Calculated properties

Calculations on orthorhombic CsO₂Cl (Cmcm, #63) with DFT-PBEsol yield a conventional cell volume (Z = 4) of 362.6 Å³.
With HSE06+D3(BJ), we obtain for alpha-platinum dioxide (P3̄m1, #164) a volume of the unit cell of 33.88 Å³ and a number of formula units Z of 1.
Calculations on monoclinic (S₃F₃)(AsF₆) (Cm, #8) with r2SCAN+D4 yield a conventional cell volume (Z = 2) of 422.8 Å³.
Calculations on HgGa2O4 (Fd-3m) with DFT (r2SCAN) yield a volume of the conventional unit cell (56 atoms) of 656.9 Å³ and a volume per atom of 11.73 Å³.
Calculations on trigonal Sc₃HfGa₂C₂ (scandium hafnium gallium carbide) (P3m1, #156) with DFT (LDA) yield a volume of the unit cell of 128.2 Å³, a number of atoms in the cell of 8 and a volume per atom of 16.02 Å³.
Calculations on monoclinic Ba-Rh-Ir compound Ba₈RhIr₂ (C2/m, #12) with r2SCAN+rVV10 yield a unit cell volume (Z = 2) of 994.2 Å³.
Calculations on monoclinic Cr-Fe-Pt-Pd compound CrFe₂PtPd₂ (C2/m, #12) with DFT-PBEsol yield a unit-cell volume of 161.6 Å³ and a number of formula units Z of 2.
With DFT (r2SCAN), we obtain for trigonal MnInGaAlO₆ (P31m, #157) a unit cell volume of 314.7 Å³, a number of atoms in the cell of 30 and a volume per atom of 10.49 Å³.